Simulation summary

Pd2Ba4O [I4/mmm] | r2SCAN | nearest neighbours (Ba–O) 2.61 Å | nearest neighbours (Ba–Pd) 3.13 Å
fcc nickel, Ni-vacancy-assisted migration of Ni-site Si | r2SCAN | migration barrier (in all three dimensions) 1.09 eV | top of the highest hop in which the guest moves 0.89 eV | activation energy of diffusion 2.49 eV | vacancy formation energy 1.52 eV | solute-vacancy binding energy (positive if they attract) 0.12 eV [experiment: Ni (Fm-3m): activation energy of diffusion = 61.7 kcal/mol (for Si, 1 at% Si)]